First-principles data

Compound  Symmetry  Method  Remark  Result
LaOsIrSi₂ (lanthanum osmium iridium silicide)  I-4m2  PBE  -  total spin moment per formula unit 0.00 μB
LiCuBeSiS₄  I-4  HSE06  -  magnetic moment 0.00 μB per formula unit
Ag3SO4  P-3  r2SCAN+D4  -  magnetic moment per formula unit 0.00 μB
CaTa₂O₆ (calcium tantalum oxide)  Amm2  r2SCAN  -  net magnetisation 0.00 μB per formula unit
Sc₂(SeO₃)₂(SeO₄)  P2₁/c  r2SCANh  -  total spin moment 0.00 μB/formula unit
SnSi₅ (tin silicide)  P-1  r2SCAN  -  net magnetic moment 0.00 μB/formula unit
Mn-Fe-Ga-Al compound Mn₂FeGaAl₂  C2/m  r2SCAN  -  magnetic moment per formula unit 0.00 μB
CrFI₂  Immm  TM  another spin order may be lower  net moment 3.0 μB/formula unit
MnCo2Zn7O10  P3m1  PBE+U  another spin order may be lower  total spin moment 4.98 μB/formula unit
AgMnS₂ (silver manganese sulfide)  P6₃/mmc  r2SCAN  doubtful: it relaxed to a cell whose proportions differ from the given one's by over 8%; other calculations of this phase find no net moment  net magnetic moment 4.00 μB per formula unit
SrFeF₆ (strontium iron fluoride)  P-1  r2SCAN+U  -  total magnetic moment per formula unit 4.0 μB
Hf-Nb-Ga compound Hf₃Nb₂Ga₃  P6₃/mcm  r2SCAN  -  net moment 0.00 μB/formula unit
LiNiAl5  P4/mmm  PBEsol  -  net magnetic moment 0.00 μB/formula unit
Y-Mg-Co compound YMgCo₄  F-43m  r2SCAN  -  net moment per formula unit 5.57 μB
LiLaAg₁₅Ga₈Al₇Se₃₂  P1  HSEsol  -  total spin moment 0.00 μB/formula unit
BiSb₃O₆  Pnma  r2SCAN  -  total magnetic moment per formula unit 0.00 μB